DFT results

LuCr2Ge2 (I4/mmm) was studied in r2SCAN, where its volume of the unit cell equals 174.4 Å³, its number of formula units Z equals 2 and its volume per atom equals 17.44 Å³.
Within WC, BaSrW2O8 (I-4) is found to have a volume of the unit cell of 372.9 Å³ and a number of formula units Z of 2.
Within PBE0, Pb2CdF6 (P-62m) is found to have a volume of the unit cell of 128.2 Å³ and a number of atoms in the cell of 9.
Sc4BiSe3 (I4/mmm) was studied in SevenNet-0 (machine-learned potential), where its volume of the unit cell (Z = 2) equals 365.4 Å³.
La2RuBiO6 (Fm-3m) was studied in LDA, where its volume of the unit cell (Z = 4) equals 561.5 Å³.
Li2CdGeSe2Te2 (C2) was studied in LDA, where its volume of the unit cell equals 419.1 Å³ and its number of atoms in the cell equals 16.
Within r2SCAN+D4, AlB2P3 (P-6m2) is found to have a volume of the unit cell of 194.3 Å³, a number of atoms in the cell of 12 and a volume per atom of 16.19 Å³.
GaAl3O6 (Cm) was studied in LDA, where its volume of the unit cell (20 atoms) equals 188.0 Å³.
nickelbischofite (NiCl2·6H2O) was studied in r2SCAN+U+rVV10, where its volume of the unit cell equals 381.4 Å³ and its number of formula units Z equals 2.
Within PBE, Nb2Se5 (I4/mmm) is found to have a volume of the unit cell of 563.7 Å³ and a number of atoms in the cell of 14.
B3P2As (Cmc21) was studied in GFN1-xTB (tight binding), where its volume of the unit cell equals 296.1 Å³ and its number of atoms in the cell equals 24.
BaNiIr2 (R-3m) was studied in r2SCAN, where its volume of the unit cell (hexagonal axes, Z = 3) equals 275.4 Å³.